Computed values

formula, symmetry, system, theory, calculated VBM–CBM gap [eV], measured
MgZnO2 (magnesium zinc oxide), #186, external pressure of 3 GPa, DSH, 4.94, Mg0.5Zn0.5O (alloy): band gap = 4.5 eV (film)
ScPtZnAl, F-43m, -, DFT (r2SCAN), 0.00, -
CaScB12 (calcium scandium boride), #123, -, DFT (r2SCAN), 0.00, -
C4H9N7, #11, external pressure of 8 GPa, r²SCAN+rVV10, 4.54, -
intermetallic Pt4AgTi3Cu2, #47, -, MS-PBEl, 0.00, -
intermetallic Pd2Al, #62, "(100) surface plane, 5.4 Å thick film", HISS+SOC, 0.00, -
CsCuF8H2, #12, -, hybrid DFT (HSE06), 2.65, -
BiZnReO7 (bismuth zinc rhenium oxide), #147, -, r²SCAN+rVV10, 1.60, -